With DFT-r2SCAN, we obtain for ScNbCo4 (space group F-43m) a shear elastic modulus of 68.7 GPa, a modulus of elasticity of 182 GPa, a Poisson ratio of 0.32, a volumetric mass density of 7.82 g/cm3, an incompressibility K of 171 GPa and an AU of 0.35.
Calculations on NaAgIn2Se2S2 (space group R-3m) with DFT-r2SCAN yield a shear elastic modulus of 21 GPa and a modulus of elasticity of 56 GPa.
Calculations on LiScNiSn (space group No. 216) with DFT-r2SCAN yield a shear elastic modulus of 71.3 GPa, a modulus of elasticity of 172 GPa, a Poisson ratio of 0.21, a volumetric mass density of 6.12 g/cm3, an incompressibility K of 98.7 GPa and an AU of 0.28.
Calculations on Mn2NiPd6 (space group Fmmm) with DFT-r2SCAN yield a shear elastic modulus of 57.4 GPa, a modulus of elasticity of 154 GPa, a Poisson ratio of 0.34, a volumetric mass density of 10.4 g/cm3, an incompressibility K of 159 GPa and an AU of 1.7.
With DFT-r2SCAN, we obtain for Cr3MnIr12 (space group P4/mmm) a shear elastic modulus of 210 GPa, a modulus of elasticity of 513 GPa, a Poisson ratio of 0.22, a volumetric mass density of 18.9 g/cm3, an incompressibility K of 310 GPa and an AU of 0.30.
Calculations on CoCr(BO₃)₂ (space group No. 13) with r²SCAN+U yield a shear elastic modulus of 130 GPa and a modulus of elasticity of 323 GPa.
Calculations on CaGaO(BO₃) (space group No. 37) with DFT-r2SCAN yield a shear elastic modulus of 27 GPa and a modulus of elasticity of 74 GPa.
Calculations on TiTaAl₆ (space group No. 123) with DFT-r2SCAN yield a shear elastic modulus of 109 GPa, a modulus of elasticity of 254 GPa, a Poisson ratio of 0.17, a volumetric mass density of 5.18 g/cm3, an incompressibility K of 128 GPa and an AU of 0.29.
With DFT-r2SCAN, we obtain for Ca₂IrB₁₀ (space group No. 55) a shear elastic modulus of 118 GPa, a modulus of elasticity of 288 GPa, a Poisson ratio of 0.22, a volumetric mass density of 4.63 g/cm3, an incompressibility K of 173 GPa and an AU of 0.68.
Calculations on Sc₃IrIn₃Sn₂ (space group No. 189) with DFT-r2SCAN yield a shear elastic modulus of 44.2 GPa, a modulus of elasticity of 112 GPa, a Poisson ratio of 0.27, a volumetric mass density of 7.58 g/cm3, an incompressibility K of 81.8 GPa and an AU of 0.08.
With DFT-r2SCAN, we obtain for Sc₂AgIn₃ (space group No. 25) a shear elastic modulus of 39.5 GPa, a modulus of elasticity of 101 GPa, a Poisson ratio of 0.28, a volumetric mass density of 6.87 g/cm3, an incompressibility K of 75.2 GPa and an AU of 0.08.
With r²SCAN+rVV10, we obtain for 1T-Sc₂CCl₂ (space group No. 164) a shear elastic modulus of 30 GPa and a modulus of elasticity of 74 GPa.